First-principles data

CrSnO4 in P21/c, at 300 K / r2SCAN+U / phonon thermal conductivity (κ$_{ph}$) 16 W m⁻¹ K⁻¹ / κ$_{lat}$ without phonon-isotope scattering 16 W m⁻¹ K⁻¹ / lattice thermal conductivity at a crystallite size of 100 nm 9.3 W m⁻¹ K⁻¹ / phonon thermal diffusivity D$_{ph}$ 5.6 mm²/s / heat capacity at constant volume (C$_v$) 2.83 MJ/(m³ K) / heat-capacity-weighted anharmonic phonon linewidth as a percentage of frequency 1.3
rhombohedral Ag$_3$TaSe$_3$S in R3m, #160, at 300 K / r2SCAN+rVV10 / phonon thermal conductivity (κ$_{ph}$) 1.6 W m⁻¹ K⁻¹ / κ$_{lat}$ without phonon-isotope scattering 1.6 W m⁻¹ K⁻¹ / lattice thermal conductivity at a crystallite size of 100 nm 1.0 W m⁻¹ K⁻¹ / phonon thermal diffusivity D$_{ph}$ 1.2 mm²/s / heat capacity at constant volume (C$_v$) 1.38 MJ/(m³ K) / heat-capacity-weighted anharmonic phonon linewidth as a percentage of frequency 3.1
epsilon-Fe$_2$O$_3$, at 600 K / r2SCAN+U / phonon thermal conductivity (κ$_{ph}$) 2.3 W m⁻¹ K⁻¹ / κ$_{lat}$ without phonon-isotope scattering 2.3 W m⁻¹ K⁻¹ / lattice thermal conductivity at a crystallite size of 100 nm 2.1 W m⁻¹ K⁻¹ / phonon thermal diffusivity D$_{ph}$ 0.64 mm²/s / heat capacity at constant volume (C$_v$) 3.60 MJ/(m³ K) / heat-capacity-weighted anharmonic phonon linewidth as a percentage of frequency 5.8
monoclinic Y$_2$MnCrO$_6$ in P2$_1$/c, #14, at 300 K / r2SCAN+U / phonon thermal conductivity (κ$_{ph}$) 7.5 W m⁻¹ K⁻¹ / κ$_{lat}$ without phonon-isotope scattering 7.5 W m⁻¹ K⁻¹ / lattice thermal conductivity at a crystallite size of 100 nm 4.9 W m⁻¹ K⁻¹ / phonon thermal diffusivity D$_{ph}$ 2.6 mm²/s / heat capacity at constant volume (C$_v$) 2.88 MJ/(m³ K) / heat-capacity-weighted anharmonic phonon linewidth as a percentage of frequency 1.5
AlVO4 in Cmcm, at 600 K / DFT (r2SCAN) / phonon thermal conductivity (κ$_{ph}$) 10 W m⁻¹ K⁻¹ / κ$_{lat}$ without phonon-isotope scattering 10 W m⁻¹ K⁻¹ / lattice thermal conductivity at a crystallite size of 100 nm 7.7 W m⁻¹ K⁻¹ / phonon thermal diffusivity D$_{ph}$ 2.9 mm²/s / heat capacity at constant volume (C$_v$) 3.42 MJ/(m³ K) / heat-capacity-weighted anharmonic phonon linewidth as a percentage of frequency 2.4
tetragonal Cs$_2$Cu$_2$TiSe$_4$ in P4$_2$/mcm, #132, at 300 K / r2SCAN+rVV10 / phonon thermal conductivity (κ$_{ph}$) 1.9 W m⁻¹ K⁻¹ / κ$_{lat}$ without phonon-isotope scattering 1.9 W m⁻¹ K⁻¹ / lattice thermal conductivity at a crystallite size of 100 nm 1.4 W m⁻¹ K⁻¹ / phonon thermal diffusivity D$_{ph}$ 1.3 mm²/s / heat capacity at constant volume (C$_v$) 1.47 MJ/(m³ K) / heat-capacity-weighted anharmonic phonon linewidth as a percentage of frequency 2.2
cubic CuAl$_5$Se$_8$ in F$\bar{4}$3m, #216, at 600 K / DFT (r2SCAN) / phonon thermal conductivity (κ$_{ph}$) 2.8 W m⁻¹ K⁻¹ / κ$_{lat}$ without phonon-isotope scattering 2.8 W m⁻¹ K⁻¹ / lattice thermal conductivity at a crystallite size of 100 nm 2.0 W m⁻¹ K⁻¹ / phonon thermal diffusivity D$_{ph}$ 1.5 mm²/s / heat capacity at constant volume (C$_v$) 1.94 MJ/(m³ K) / heat-capacity-weighted anharmonic phonon linewidth as a percentage of frequency 4.8
hexagonal La$_2$O$_2$Se in P6$_3$/mmc, #194, at 600 K / DFT (r2SCAN) / κ$_{lat}$ (a axis) 4.7 W m⁻¹ K⁻¹ / κ$_{lat}$ (b axis) 4.7 W m⁻¹ K⁻¹ / lattice thermal conductivity along the c axis 3.3 W m⁻¹ K⁻¹
Zn(IO3)2 in P21, at 600 K / DFT (r2SCAN) / κ$_{lat}$ (a axis) 1.2 W m⁻¹ K⁻¹ / κ$_{lat}$ (b axis) 0.75 W m⁻¹ K⁻¹ / lattice thermal conductivity along the c axis 1.2 W m⁻¹ K⁻¹
Sr5CaSe6 in C2/m, at 600 K / r2SCAN+rVV10 / phonon thermal conductivity (κ$_{ph}$) 4.1 W m⁻¹ K⁻¹ / κ$_{lat}$ without phonon-isotope scattering 4.2 W m⁻¹ K⁻¹ / lattice thermal conductivity at a crystallite size of 100 nm 3.1 W m⁻¹ K⁻¹ / phonon thermal diffusivity D$_{ph}$ 3.0 mm²/s / heat capacity at constant volume (C$_v$) 1.39 MJ/(m³ K) / heat-capacity-weighted anharmonic phonon linewidth as a percentage of frequency 2.0
monoclinic Cs$_3$LaY$_2$S$_6$ in C2/m, #12, at 300 K / r2SCAN+rVV10 / κ$_{lat}$ (a axis) 3.1 W m⁻¹ K⁻¹ / κ$_{lat}$ (b axis) 2.7 W m⁻¹ K⁻¹ / lattice thermal conductivity along the c axis 2.2 W m⁻¹ K⁻¹
monoclinic PbGe(PO$_4$)$_2$ in C2/c, #15, at 600 K / DFT (r2SCAN) / phonon thermal conductivity (κ$_{ph}$) 1.1 W m⁻¹ K⁻¹ / κ$_{lat}$ without phonon-isotope scattering 1.1 W m⁻¹ K⁻¹ / lattice thermal conductivity at a crystallite size of 100 nm 1.1 W m⁻¹ K⁻¹ / phonon thermal diffusivity D$_{ph}$ 0.39 mm²/s / heat capacity at constant volume (C$_v$) 2.84 MJ/(m³ K) / heat-capacity-weighted anharmonic phonon linewidth as a percentage of frequency 6.8
tetragonal ZrGeO$_4$ in I4$_1$/amd, #141, at 300 K / DFT (r2SCAN) / phonon thermal conductivity (κ$_{ph}$) 14 W m⁻¹ K⁻¹ / κ$_{lat}$ without phonon-isotope scattering 14 W m⁻¹ K⁻¹ / lattice thermal conductivity at a crystallite size of 100 nm 9.4 W m⁻¹ K⁻¹ / phonon thermal diffusivity D$_{ph}$ 5.4 mm²/s / heat capacity at constant volume (C$_v$) 2.56 MJ/(m³ K) / heat-capacity-weighted anharmonic phonon linewidth as a percentage of frequency 1.4
tetragonal IrTaO$_4$ in I4$_1$md, #109, at 300 K / DFT (r2SCAN) / phonon thermal conductivity (κ$_{ph}$) 14 W m⁻¹ K⁻¹ / κ$_{lat}$ without phonon-isotope scattering 14 W m⁻¹ K⁻¹ / lattice thermal conductivity at a crystallite size of 100 nm 7.4 W m⁻¹ K⁻¹ / phonon thermal diffusivity D$_{ph}$ 5.1 mm²/s / heat capacity at constant volume (C$_v$) 2.68 MJ/(m³ K) / heat-capacity-weighted anharmonic phonon linewidth as a percentage of frequency 1.2
monoclinic Mg$_2$NiNb$_2$O$_8$ in C2/c, #15, at 300 K / r2SCAN+U / κ$_{lat}$ (a axis) 5.3 W m⁻¹ K⁻¹ / κ$_{lat}$ (b axis) 5.5 W m⁻¹ K⁻¹ / lattice thermal conductivity along the c axis 6.9 W m⁻¹ K⁻¹
orthorhombic Sr$_2$MnHfS$_5$ in Cmc2$_1$, #36, at 600 K / DFT (r2SCAN) / κ$_{lat}$ (a axis) 1.3 W m⁻¹ K⁻¹ / κ$_{lat}$ (b axis) 0.62 W m⁻¹ K⁻¹ / lattice thermal conductivity along the c axis 0.54 W m⁻¹ K⁻¹